First-principles data

At the PET-OMAD-S (machine-learned potential) level, Sn3Si5GeC3 in Cm shows a unit cell volume (24 atoms) of 433.0 Å³ and a volume per atom of 18.04 Å³.
According to PBEsol, SnSi₄C in Imm2, #44 has a conventional cell volume of 219.3 Å³ and a number of atoms in the cell of 12.
At the MACE-MPA-0 (machine-learned potential) level, hexagonal digallium trisulfide shows a volume of the unit cell of 689.8 Å³ and a number of atoms in the cell of 30.
At the PBE level, ordered Al₀.₇₅In₀.₂₅P in P4̄3m, #215 shows a volume of the unit cell of 176.9 Å³ and a number of atoms in the cell of 8.
According to r²SCAN, SrZn₄Pd in P6̄m2, #187 has a unit cell volume of 109.8 Å³, a number of atoms in the cell of 6 and a volume per atom of 18.30 Å³.
According to PET-OMat-S (machine-learned potential), V3BC3 in Imm2 has a unit cell volume (Z = 2) of 112.9 Å³.
At the MACE-MPA-0 (machine-learned potential) level, CdMnTe2 in P-3m1 shows a conventional cell volume (4 atoms) of 108.5 Å³.
At the r²SCAN level, CoTe in C2/m shows a unit cell volume (Z = 4) of 185.8 Å³.